Simulation summary

DFT-r2SCAN gives Er3Ni6Ga2 (Im-3m) an imaginary part of the dielectric constant due to interband transitions at 0.5 eV of 91, an imaginary part of the dielectric constant due to interband transitions at 0.75 eV of 67, an imaginary part of the dielectric constant due to interband transitions at 1 eV of 35, an imaginary part of the dielectric constant due to interband transitions at 1.25 eV of 26, an imaginary part of the dielectric constant due to interband transitions at 1.5 eV of 27 and an imaginary part of the dielectric constant due to interband transitions at 2 eV of 26. r2SCAN+rVV10 gives BaBi4O6Br2 (I4/mmm) an imaginary part of the dielectric constant due to interband transitions at 3 eV of 1.4 and an imaginary part of the dielectric constant due to interband transitions at 5 eV of 8.3. r2SCAN+rVV10 predicts that (NH4)2PaF7 (P21/c) has a ΔE(VB1–VB2) of 0.00 eV. DFT-HSE06 gives HgAlCl4 (P-1) a calculated smallest direct band-gap energy Eg,dir of 3.95 eV, a calculated electronic band gap Eg with SOC included of 3.84 eV and a calculated direct gap Eg,dir with spin-orbit coupling included of 3.95 eV.